DFT results

CoC4N2H4Cl2 (Cmmm); r²SCAN+rVV10 shifted to the HSE06 gap; refractive index at long wavelengths: 1.89; electronic permittivity: 3.58; refractive index at 589 nm: 1.96; birefringence at long wavelengths: 0.243; birefringence at 589 nm: 0.290; Abbe number: 15
AgAl3As2Se2 (P-4m2), As on Al's site, site 1d at 0 0 0.5; r²SCAN with HSE06 band edges (remark: further charges may be stable); emission width at 300 K (electron capture at charge +1): 0.25 eV
rhombohedral BaLi3NaB6O12 (R-3); r2SCAN; distance to the next valence band: 0.02 eV
triclinic C11H11CdNO5 (P-1); r²SCAN+rVV10; hole mass (at 6° from c): 4.8 m_e; hole mass (at 14° from the normal to the ac plane): 33 m_e
monoclinic YKGeS4 (P21); r²SCAN+rVV10; nearest neighbours (Ge–S): 2.18 Å; nearest neighbours (Y–S): 2.78 Å; nearest neighbours (K–S): 3.16 Å
monoclinic PbLi2SiSe3S (Cm); r²SCAN shifted to the HSE06 gap+SOC; refractive index at long wavelengths: 2.73; electronic permittivity: 7.46; refractive index at 589 nm: 3.24; birefringence at long wavelengths: 0.212; birefringence at 589 nm: 0.428; onset of direct absorption at 1 per μm: 1.86 eV
tetragonal Au4Pt (I4/mmm); r2SCAN; magnetic moment: 0.00 μB per atom
rhombohedral Bi3SbTe6 (R-3m), substitutional N impurity at the Te site, direct coordinates 0 0 0.21, Wyckoff symbol 6c; HSE06; transition level above valence band (0/-1): 0.00 eV
rhombohedral calcium cyanamide (R-3m); r2SCAN; electronic permittivity: 3.20; ionic permittivity: 4.32; refractive index: 1.79; birefringence: 0.463; reflectance below the gap: 0.080; electronic polarisability: 5.85 Å³ per formula unit
monoclinic C4H14CdCl2N2O5S (P21); r²SCAN+SOC; valence spin splitting: 0.00 meV; conduction spin splitting: 0.00 meV
tetragonal Mn2CaF6 (P42/mnm); r²SCAN+U; formation energy: -3.36 eV per atom
rhombohedral Hf2AsSe2 (R-3m); r²SCAN+rVV10; states at the Fermi level per eV per atom of its element (Hf 5d): 0.50; states at the Fermi level per eV per atom of its element (As 4s): 0.009; states at the Fermi level per eV per atom of its element (As 4p): 0.070; states at the Fermi level per eV per atom of its element (Se 4p): 0.13
monoclinic CdCs2O2 (C2/m); r²SCAN+rVV10 (remark: without LO-TO splitting); highest zone-center phonon: 553 cm⁻¹
hexagonal ordered Mg0.5Zn4.5Cu (P6/mmm); r2SCAN; reflectance (450 nm): 75 %; reflectance (550 nm): 71 %; reflectance (633 nm): 72 %; reflectance (650 nm): 72 %
tetragonal GaZn3Pt4La2 (P-4m2); r2SCAN; absorption of a small sphere in water (400 to 700 nm): 21 μm²/μm³; absorption of a small sphere in water (700 to 1350 nm): 5.2 μm²/μm³
trigonal Mg2Na14S9 (P-3); r2SCAN; energy above hull: 0.0 meV/atom; cohesive energy: 3.15 eV/atom; density: 1.85 g/cm³
F-43m GaSb(110) on P63/m Ba4Ta2O9(10-10); r²SCAN+rVV10; work of separation: 0.602 J/m²; shortest distance across: 1.92 Å; interface dipole: 2.31 eV
cubic Co6Sc3Si2 (Im-3m); r2SCAN; nearest neighbours (Co–Si): 2.36 Å; nearest neighbours (Sc–Co): 2.66 Å
rhombohedral ordered Cd0.4Zn0.6S0.2Se0.8 (R3m); r²SCAN+rVV10; hole mass (harmonic mean over directions): 0.365 m_e
tetragonal ScCuOSe (P4/nmm); r2SCAN; electron density of states mass: 6.2 m_e; effective density of conduction states at 300 K: 3.9e+20 per cm³; distance to the next conduction band: 0.00 eV; hole mass: 0.74 m_e; hole density of states mass: 4.0 m_e; effective density of valence states at 300 K: 2e+20 per cm³
monoclinic Rh6FeB3 (Cm); r2SCAN; states at the Fermi level: 0.68 per eV per atom
monoclinic thulium tantalate (11-1) surface (P2/c), top layer O, then 2 O, from the bulk band edges; HSE06 (remark: 4f levels left out); surface ionization energy: 8.40 eV
hexagonal PtNbSi (P-62m); r2SCAN; reflectance (450 nm): 46 %; reflectance (550 nm): 52 %; reflectance (633 nm): 50 %; reflectance (650 nm): 50 %
tetragonal Zn2GeTe4 (I-42m), conduction-band electrons; r²SCAN+SOC (remark: The undoped crystal's own electrons and holes change the coefficient by 10 μV/K or more up to 10¹⁸ per cm³ at 600 K and up to 10¹⁹ at 900 K, and the second set's often at heavier doping and lower temperature too. Those values hang on the gap, and on giving electrons and holes the same relaxation time. r2SCAN usually makes a gap too narrow. HSE06 gives these bands a gap of 0.88 eV); highest power factor over relaxation time (with a coefficient of at least 100 microvolt per K, 300 K): 2.9 ×10¹⁰ W/(m K² s); highest power factor over relaxation time (with a coefficient of at least 100 microvolt per K, 600 K): 16 ×10¹⁰ W/(m K² s)